First-principles data

BaF7GaZn (P2_1/c), Tb-for-Ba substitution | r2SCAN with HSE06 band edges (remark: 4f levels left out) | charge-state transition level (+1/0) referenced to the VBM 5.79 eV | charge-state transition level (+1/0) under the CBM 1.61 eV